{"formula": "intermetallic ScZr3Rh12", "sg": "P4/mmm", "xc": "r²SCAN", "NN Rh–Rh separation [Å]": 2.76, "shortest Sc–Rh distance [Å]": 2.76, "shortest Zr–Rh distance [Å]": 2.77}
{"formula": "CaV2O6 (calcium metavanadate)", "sg": "C2/m", "xc": "r²SCAN", "phonon contribution to the Helmholtz free energy (T = 50 K) [meV/atom]": 74, "phonon contribution to the Helmholtz free energy (T = 100 K) [meV/atom]": 72, "phonon contribution to the Helmholtz free energy (T = 200 K) [meV/atom]": 64, "phonon contribution to the Helmholtz free energy (T = 298 K) [meV/atom]": 48, "phonon contribution to the Helmholtz free energy (T = 600 K) [meV/atom]": -34, "phonon contribution to the Helmholtz free energy (T = 1000 K) [meV/atom]": -198}
{"formula": "monoclinic As2Te3(001)/orthorhombic CaNb2O4(010) heterojunction", "xc": "r²SCAN+rVV10 with HSE06 band edges", "valence band offset Ev(film) − Ev(substrate) [eV]": -0.322, "conduction band offset Ec(film) − Ec(substrate) [eV]": -1.75}
{"formula": "potassium lithium palladium fluoride KLiPdF5", "sg": "C2/c", "xc": "r²SCAN", "calculated band gap [eV]": 0.8}
{"formula": "PbGeTe4", "sg": "I422", "case": "(001)-plane biaxial strain: +1%, cell clamped out of plane", "xc": "HSE", "density of electronic states g(E) within roughly 0.2 eV on either side of the Fermi level [states/eV per atom]": 0.081, "E_strain [meV/atom]": 2.209, "average in-plane stress (tensile positive) [GPa]": 1.127}
{"formula": "Ba3AsP2", "sg": "P-62m", "xc": "r²SCAN+rVV10", "elastic constant C11 [GPa]": 61.8, "elastic constant C12 [GPa]": 32.1, "elastic constant C13 [GPa]": 27.5, "elastic constant C33 [GPa]": 60.9, "elastic constant C44 [GPa]": 21.3}
{"formula": "titanium palladium oxide Ti3PdO", "sg": "I4/mcm", "xc": "r²SCAN", "remark": "metallic, and in good metals electrons carry most of the heat", "ratio of bulk modulus to shear modulus": 3.02, "vl [km/s]": 6.24, "vt [km/s]": 2.99, "average speed of sound [km/s]": 3.36, "T_Debye [K]": 419, "glass limit of κ_lat [W/m-K]": 1.2}
{"formula": "Y2ScZrSb4", "sg": "P2/m", "xc": "r²SCAN+rVV10", "Sc-site Vzz [×10²¹ V/m²]": 0.43, "η of the EFG at Sc": 0.93, "magnitude of CQ(Sc) [MHz]": 2.30, "frequency of the uppermost Sc NQR line [MHz]": 0.448, "Zr-site Vzz [×10²¹ V/m²]": 1.21, "η of the EFG at Zr": 0.24}
{"formula": "Mg2TeO5", "sg": "C2/c", "case": "electron carriers", "xc": "r²SCAN + spin-orbit coupling", "maximum S²σ/τ at room temperature [×10¹⁰ W/(m K² s)]": 2.8, "maximum S²σ/τ at 600 K [×10¹⁰ W/(m K² s)]": 7.4, "maximum S²σ/τ at 900 K [×10¹⁰ W/(m K² s)]": 13}
{"formula": "lithium magnesium cadmium nitride Li2MgCdN2", "sg": "R3m", "xc": "BEEF-vdW", "E_f [eV per atom]": -0.3}
{"formula": "C4H9NO4S", "sg": "Pc", "xc": "r²SCAN+rVV10", "elastic shear modulus [GPa]": 9.2, "E-modulus [GPa]": 23.4, "Poisson's ratio σ": 0.27, "crystallographic density Dx [g/cm^3]": 1.59, "bulk modulus under hydrostatic loading [GPa]": 15.2, "AU": 2.0}
{"formula": "rubidium silver gold sulfide RbAgAu2S2", "sg": "C2/m", "xc": "r²SCAN+rVV10", "me* (DOS) [mₑ]": 0.51, "effective density of states in the conduction band at room temperature [per cm³]": 9.2e+18, "energy offset of the second conduction band from the first [eV]": 0.42, "hole effective mass [mₑ]": 0.49, "valence-band density-of-states effective mass [mₑ]": 0.49, "300 K effective density of valence-band states NV [per cm³]": 8.7e+18}
{"formula": "BaBi2O4", "sg": "R-3m", "case": "sheet, 3 layers", "xc": "TASK", "electron band mass [mₑ]": 1.50}
{"formula": "Cd5Te4S", "sg": "R3m", "xc": "r²SCAN+rVV10", "bulk modulus [GPa]": 45}
{"formula": "Zn3WN4", "sg": "I-42m", "xc": "HISS", "calculated direct gap Eg,dir [eV]": 4.207, "G_VRH [GPa]": 76.73, "Hill-averaged Young's modulus [GPa]": 200.2, "elastic modulus C11 [GPa]": 239.9, "elastic modulus C12 [GPa]": 134.0, "elastic modulus C13 [GPa]": 137.9}
{"formula": "monoclinic boron sulfide", "sg": "P2_1/c", "xc": "r²SCAN-L", "E_f [eV per atom]": -0.5, "expt.": "formation enthalpy -252.3 kJ/mol (monoclinic, 298 K)"}
{"formula": "Sc4CSb2", "sg": "I4/mmm", "xc": "r²SCAN", "V/N [Å3/atom]": 21}
{"formula": "LuScO3 (lutetium scandate)", "sg": "Pnma", "xc": "HSE", "calculated band gap [eV]": 6.4}
{"formula": "LaUCd2Sb2O2", "sg": "P4mm", "xc": "r²SCAN", "shortest U–O distance [Å]": 2.40, "shortest La–O distance [Å]": 2.45, "shortest Cd–Sb distance [Å]": 2.90}
{"formula": "intermetallic Zr2Cr3Bi", "sg": "P2_1/m", "case": "double counting: fixed, bands: pbesol, kelvin: 600", "xc": "PBEsol+DMFT at 600 K with a fixed double counting", "magnetic-ion character at the poorer band edge in DMFT, set to 0 if gapless or if a wide band determines the gap [%]": 0.00}
{"formula": "intermetallic PdAuZn4", "sg": "C2/m", "xc": "r²SCAN", "NN Zn–Zn separation [Å]": 2.61, "shortest Pd–Zn distance [Å]": 2.65, "shortest Au–Zn distance [Å]": 2.71}
{"formula": "Mg2Ga2SeS4", "sg": "P-3m1", "case": "Mg-on-Ga antisite defect", "xc": "r²SCAN+rVV10 with HSE06 band edges", "(0/−1) CTL above the VBM [eV]": 0.16, "(0/−1) CTL below the CBM [eV]": 1.18}
{"formula": "intermetallic Hf2V3Cr", "sg": "R-3m", "xc": "r²SCAN", "DOS at the Fermi level [per eV per atom]": 1.38}
{"formula": "barium strontium indium oxide Ba2SrIn4O9", "sg": "R32", "xc": "r²SCAN", "electron band mass [mₑ]": 0.28}